DFT results

r²SCAN run on Sc4SiN3 (P63/mmc) finished: mean ε2 of the transitions between bands from 800 to 2500 nm = 23.7, mean absorption of a small sphere in water from 700 to 1350 nm = 8.6 μm² per μm³, mean absorption of a small sphere in water from 400 to 700 nm = 22.1 μm² per μm³